compound & symmetry & case & theory & remark & result \\
\hline
Na2LiTlCl6 & R3 & - & r2SCAN+rVV10 shifted to the HSE06 gap & - & refractive index perpendicular to the c axis at 589 nm 1.82; refractive index along the c axis at 589 nm 1.78 \\
TiTa$_{2}$Nb$_{2}$B$_{6}$ & Cmmm, #65 & - & r²SCAN & - & principal component of the electric field gradient at the titanium site -2.10 ×10²¹ V/m²; EFG asymmetry (Ti) 0.80; absolute value of the nuclear quadrupole coupling constant of titanium 12.5 MHz; highest Ti NQR frequency 2.50 MHz; principal component of the electric field gradient at the tantalum site 5.77 ×10²¹ V/m²; EFG asymmetry (Ta) 0.89 \\
WRu$_{2}$Ni & P4/mmm, #123 & - & WC & - & theoretical electronic band gap 0.00 eV \\
Ag$_{2}$ScBO$_{4}$ & I$\bar{4}$, #82 & - & r²SCAN & doubtful & m$_{h}$* (harmonic average over directions) 1.925 m_0 \\
pyrite-type SiP$_{2}$ & - & holes in the valence band & HSE06+SOC & - & Seebeck coefficient at 900 K and a carrier concentration of 1e+18 cm⁻³ 20 uV/K; Seebeck coefficient at 900 K and a carrier concentration of 1e+19 cm⁻³ 20 uV/K; Seebeck coefficient at 900 K and a carrier concentration of 1e+20 cm⁻³ 24 uV/K; Seebeck coefficient at 900 K and a carrier concentration of 1e+21 cm⁻³ 39 uV/K \\
Ir5Co & Amm2 & spins up-up-down-down & AM05 & - & mean density of states in a window of roughly ±0.4 eV centred on E$_{F}$ 1.282 states/eV per atom; maximum local spin moment 1.048 Bohr magnetons \\
junction between AlAsSb (Sb fraction 0.1875) and Zn$_{0.5}$Cd$_{0.5}$S$_{0.9375}$Se$_{0.0625}$ on Ge(110) & - & - & HSE06+SOC & - & valence band offset E$_{v}$(AlAs$_{0.8125}$Sb$_{0.1875}$) − E$_{v}$(Zn$_{0.5}$Cd$_{0.5}$S$_{0.9375}$Se$_{0.0625}$) 1.489 eV; theoretical E$_{g}$(AlAs$_{0.8125}$Sb$_{0.1875}$) 1.399 eV; theoretical E$_{g}$(Zn$_{0.5}$Cd$_{0.5}$S$_{0.9375}$Se$_{0.0625}$) 2.483 eV \\
YZnSn & P6$_{3}$/mmc, #194 & neutral vacant zinc site, zinc-rich environment & r²SCAN & - & defect formation energy 0.82 eV \\
InAlS$_{3}$ & Cmc2$_{1}$, #36 & T/K = 300 & r2SCAN+rVV10 & - & median speed of the phonons responsible for heat conduction along the easiest heat-flow direction 2.2 km/s; median phonon lifetime (heat-carrying modes, κ$_{max}$ direction) 21 ps \\
cubic La(111)/YZn(111) & - & - & r2SCAN+rVV10 & - & work of separation W$_{sep}$ 2.12 J m⁻²; shortest interatomic distance across the interface 3.06 Å; work function difference (La minus YZn) -0.405 eV \\
junction between CdMgS (Cd fraction 0.5625) and Al$_{0.1875}$Ga$_{0.8125}$As$_{0.75}$P$_{0.25}$ on Ge(110) & - & - & HSE06+SOC & - & valence band offset E$_{v}$(Cd$_{0.5625}$Mg$_{0.4375}$S) − E$_{v}$(Al$_{0.1875}$Ga$_{0.8125}$As$_{0.75}$P$_{0.25}$) -1.689 eV; theoretical E$_{g}$(Cd$_{0.5625}$Mg$_{0.4375}$S) 2.959 eV; theoretical E$_{g}$(Al$_{0.1875}$Ga$_{0.8125}$As$_{0.75}$P$_{0.25}$) 1.697 eV \\
PdCoO$_{2}$(01$\bar{1}$2) contact on ZnO(10$\bar{1}$0) & - & - & r2SCAN+rVV10 with HSE06 band edges & this method failed a lab check: a barrier's change between two metals on one substrate & E$_{c}$ − E$_{F}$ at the interface 0.528 eV; E$_{F}$ − E$_{v}$ at the interface 1.99 eV \\
ZrPd$_{5}$As & P4/mmm, #123 & tantalum substitutional on zirconium, substitution level 1/4 & GGA-PBEsol & - & energy of substitution 1.70 eV \\
Rb$_{2}$GeS$_{3}$ & C2/m, #12 & - & r2SCAN+rVV10 shifted to the HSE06 gap & - & photon energy hν at the 1 per micron onset of direct absorption 3.78 eV; theoretical E$_{onset}$ − E$_{g}$ 0.39 eV; photon energy hν at the 10 per micron onset of direct absorption 4.38 eV; direct absorption coefficient at 589 nm 0.00 per μm; limiting efficiency of a 0.5-micrometre-thick solar cell based on the direct absorption spectrum 0.3 % \\
CaPd$_{2}$Au$_{4}$ & I4/mmm, #139 & - & LDA & - & mean density of states in a window of roughly ±0.4 eV centred on E$_{F}$ 0.398 states/eV per atom \\
ordered HfSnS$_{3.5}$Se$_{0.5}$ & P3m1, #156 & - & vdW-DF3-opt2 & doubtful: it includes the strain energy of another functional's geometry & formation energy from the elements -1.09 eV per atom \\